Calculated properties

Within r²SCAN, WNbTa in Cmcm, no. 63 is found to have an electron occupation of the 5d subshell per tantalum atom of 4.0, a band center ε_5d − EF of occupied Ta states of -1.89 eV, an electron occupation of the 4d subshell per niobium atom of 4.3, a band center ε_4d − EF of occupied Nb states of -1.93 eV, an electron occupation of the 5d subshell per tungsten atom of 5.0 and a band center ε_5d − EF of occupied W states of -1.99 eV. Within r2SCAN+rVV10, Y₈Si₃Te₄Se in R3̄m, no. 166 is found to have an electron occupation of the 5p subshell per tellurium atom of 4.6, a band center ε_5p − EF of occupied Te states of -3.90 eV, an electron occupation of the 4p subshell per selenium atom of 4.6 and a band center ε_4p − EF of occupied Se states of -4.79 eV. Within r²SCAN, Lu6SeO12 in R-3 is found to have an electron occupation of the 2p subshell per oxygen atom of 4.9 and a centre of gravity of the occupied O 2p states with respect to the top of the valence band of -2.45 eV. Ni₃FeAs₂ in P1̄, no. 2 was studied in r²SCAN, where its electron occupation of the 4p subshell per arsenic atom equals 3.8 and its band center ε_4p − EF of occupied As states equals -5.06 eV. Within r²SCAN, KV5S8 in Cm is found to have an electron occupation of the 3p subshell per potassium atom of 6.0, a centre of gravity of the occupied K 3p states with respect to the top of the valence band of -14.32 eV, an electron occupation of the 3d subshell per vanadium atom of 3.7, a centre of gravity of the occupied V 3d states with respect to the top of the valence band of -2.22 eV, an electron occupation of the 3p subshell per sulfur atom of 4.7 and a centre of gravity of the occupied S 3p states with respect to the top of the valence band of -3.61 eV. Within r²SCAN, RhRuBaP₂ in I4̄m2, no. 119 is found to have an electron occupation of the 3p subshell per phosphorus atom of 3.8 and a band center ε_3p − EF of occupied P states of -4.59 eV. PtRuLa₃ in Pnma, no. 62 was studied in r²SCAN, where its electron occupation of the 5d subshell per platinum atom equals 8.9 and its band center ε_5d − EF of occupied Pt states equals -3.37 eV. Within r²SCAN, SnInMg₂ in P4/mmm, no. 123 is found to have an electron occupation of the 5s subshell per indium atom of 1.6, a band center ε_5s − EF of occupied In states of -5.31 eV, an electron occupation of the 5p subshell per indium atom of 2.7, a band center ε_5p − EF of occupied In states of -3.20 eV, an electron occupation of the 5s subshell per tin atom of 1.7 and a band center ε_5s − EF of occupied Sn states of -7.21 eV. NiMnLa₂Si₄ in Amm2, no. 38 was studied in r²SCAN, where its electron occupation of the 5d subshell per lanthanum atom equals 2.4, its band center ε_5d − EF of occupied La states equals -2.71 eV, its electron occupation of the 4f subshell per lanthanum atom equals 0.2, its band center ε_4f − EF of occupied La states equals -1.92 eV, its electron occupation of the 3d subshell per manganese atom equals 5.6 and its band center ε_3d − EF of occupied Mn states equals -2.95 eV. Within r²SCAN, ZrTi3Zn in P-1 is found to have an electron occupation of the 4d subshell per zirconium atom of 3.3, a band center ε_4d − EF of occupied Zr states of -1.25 eV, an electron occupation of the 3d subshell per titanium atom of 3.0, a band center ε_3d − EF of occupied Ti states of -1.09 eV, an electron occupation of the 3d subshell per zinc atom of 9.9 and a band center ε_3d − EF of occupied Zn states of -7.02 eV. PuBa₂S₆ in P4₂/nmc, no. 137 was studied in r2SCAN+rVV10, where its electron occupation of the 5p subshell per barium atom equals 6.0, its centre of gravity of the occupied Ba 5p states with respect to the top of the valence band equals -12.33 eV, its electron occupation of the 6d subshell per plutonium atom equals 2.6, its electron occupation of the 5f subshell per plutonium atom equals 5.1, its centre of gravity of the occupied Pu 5f states with respect to the top of the valence band equals -1.35 eV and its electron occupation of the 3p subshell per sulfur atom equals 4.6. Within r²SCAN, ZnAg₃La₂ in Pmm2, no. 25 is found to have an electron occupation of the 5d subshell per lanthanum atom of 2.4, a band center ε_5d − EF of occupied La states of -1.96 eV, an electron occupation of the 4f subshell per lanthanum atom of 0.2, a band center ε_4f − EF of occupied La states of -1.59 eV, an electron occupation of the 4d subshell per silver atom of 9.8 and a band center ε_4d − EF of occupied Ag states of -5.13 eV.